When Sr$_{2}$AuBiO$_{6}$ [C2/m, No. 12] is calculated with DFT-PBEsol, the static dielectric constant is 17.3. We ran DFT-r2SCAN on CaHfTeO$_{6}$ [P-31c, No. 163] and found that its static dielectric constant is 11.1. We ran DFT-r2SCAN on Ba$_{2}$SiO$_{4}$ [P2$_{1}$/m, No. 11] and found that its static dielectric constant is 11.1. When LaLuO$_{3}$ [P-6m2, No. 187] is calculated with r2SCAN+D3(BJ), the static dielectric constant is 13.2. As measured, LaLuO3 (perovskite, Pnma) has a static permittivity of 22 (single crystal). We ran r2SCAN and r2SCAN+rVV10 on In2SeS [P3m1] and found that its static dielectric constant is 9.6. We ran DFT-PBEsol on BaLaAgS$_{3}$ [Cmcm, No. 63] and found that its static dielectric constant is 15.7. When CoGeTe3 [R-3] is calculated with r2SCAN and r2SCAN+rVV10, the static dielectric constant is 18.4. We ran DFT-PBEsol on KYSTe [R3m, No. 160] and found that its static dielectric constant is 13.2.